First-principles data

r²SCAN+rVV10 run on Sc₃SbTe₂ in Cmcm finished: unit-cell volume (Z = 4) = 612.7 Å³
r²SCAN+D3(BJ)-ATM run on CdMgSe₂ in P4̄m2 finished: unit-cell volume (4 atoms) = 108.7 Å³
r2SCAN run on TaFeSr₂O₆ in P4/mmm finished: unit-cell volume (Z = 1) = 127.1 Å³
r²SCAN+rVV10 run on PdNa₂F₄ in P2₁/c finished: unit-cell volume (Z = 2) = 186.5 Å³
HSE06 run on HgSnCaO₂Cl₂ in Cm finished: unit-cell volume = 288.3 Å³, number of formula units Z = 2
MACE-MPA-0 (machine-learned potential) run on SnAlZn₂Ca in F222 finished: unit-cell volume (20 atoms) = 423.1 Å³, volume per atom = 21.15 Å³
r2SCAN run on Y₄CaSrO₈ in F4̄3m finished: unit-cell volume = 912.9 Å³, number of formula units Z = 4, volume per atom = 16.30 Å³
PET-OMat-S (machine-learned potential) run on CaCu4In in F-43m finished: unit-cell volume = 381.4 Å³, number of atoms in the cell = 24
r2SCAN run on Ti2Co7 in Fmmm (remark: doubtful) finished: unit-cell volume = 431.4 Å³, number of formula units Z = 4
r2SCAN run on ZnNiRhLa in R3m finished: unit-cell volume (hexagonal axes, 12 atoms) = 230.1 Å³
EAM (force field) run on Au₃Co₂Ti₃ in P6̄2m finished: unit-cell volume = 129.9 Å³, number of atoms in the cell = 8
LDA run on Hf₂Ge in I4/mcm finished: unit-cell volume = 219.8 Å³, number of atoms in the cell = 12, volume per atom = 18.31 Å³
r²SCAN+U run on CoYSr₂O₆ in I4/mmm finished: unit-cell volume = 258.6 Å³, number of formula units Z = 2
r2SCAN run on Li9Cu5Si5 in R3m finished: unit-cell volume (hexagonal axes, Z = 3) = 694.3 Å³
PET-OMAD-S+D3(BJ) (machine-learned potential) run on AlGaScN₃ in P3m1 finished: unit-cell volume (Z = 2) = 141.0 Å³
vdW-DF3-opt2 run on ScZrRhCu in F-43m finished: unit-cell volume (Z = 4) = 271.5 Å³
PET-MAD-S 1.6 (machine-learned potential) run on LuInSe2 in R3m finished: unit-cell volume (hexagonal axes, 12 atoms) = 331.8 Å³
r2SCAN run on MnSrCs₂Br₆ in Fm3̄m finished: unit-cell volume = 1455 Å³, number of formula units Z = 4
r²SCAN+rVV10 run on SnLa₄O₄Cl₂ in I4/mmm finished: unit-cell volume = 469.5 Å³, number of formula units Z = 2
r²SCAN+rVV10 run on BaIr in R-3m finished: unit-cell volume (hexagonal axes, Z = 6) = 426.6 Å³
r2SCAN run on CrV₄S₄ in I4/m finished: unit-cell volume = 248.8 Å³, number of atoms in the cell = 18
PBEsol run on Ge3Sn in Cm finished: unit-cell volume = 617.3 Å³, number of formula units Z = 6
LDA run on Pb₂SeS in P4/mmm finished: unit-cell volume = 103.1 Å³, number of atoms in the cell = 4
r2SCAN run on Mg₃Si₉B₃₆C in R3m finished: unit-cell volume (hexagonal axes, 147 atoms) = 1442 Å³, volume per atom = 9.810 Å³
r2SCAN run on M-type GdTaO4 in C2/c finished: unit-cell volume (Z = 4) = 303.4 Å³
MACE-MPA-0 (machine-learned potential) run on Y2Cu3Zn in Cm finished: unit-cell volume = 223.9 Å³, number of formula units Z = 2
r²SCANh run on beta-VTeO4 in P21/c finished: unit-cell volume (24 atoms) = 323.8 Å³, volume per atom = 13.49 Å³
r2SCAN run on cubic CsPbBr3 in Pm-3m finished: unit-cell volume = 209.2 Å³, number of atoms in the cell = 5, volume per atom = 41.84 Å³
PBEsol run on CdMg₂Se₃ in C2/m finished: unit-cell volume = 504.6 Å³, number of atoms in the cell = 24, volume per atom = 21.02 Å³
PBEsol run on FeMnTe₂ in P3̄m1 finished: unit-cell volume = 75.71 Å³, number of atoms in the cell = 4, volume per atom = 18.93 Å³
r2SCAN run on GaLaTeO₆ in P3̄1c finished: unit-cell volume = 241.0 Å³, number of atoms in the cell = 18
r2SCAN run on Zr4NbN4 in I4/m finished: unit-cell volume = 234.1 Å³, number of formula units Z = 2